Task: estimate the r2SCAN meta-GGA result for ZrTaFe2Ir2Ga2 [P-4m2, tetragonal].
Answer: mean atomic volume 15 A^3/atom

Q: What does r²SCAN+rVV10 give for La4SiSeS2 [P2/m, monoclinic] (remark: metallic, and in good metals electrons carry most of the heat)?
A: The electronic part of the thermal conductivity (WF law, r2SCAN, 300 K) is 28 W/mK, the bulk/shear modulus ratio is 1.79, the speed of longitudinal sound waves is 4.87 km/s, the transverse speed of sound is 2.76 km/s, the average sound speed v_avg is 3.07 km/s, the characteristic Debye temperature Θ is 303 K and the minimum lattice thermal conductivity is 0.64 W/mK.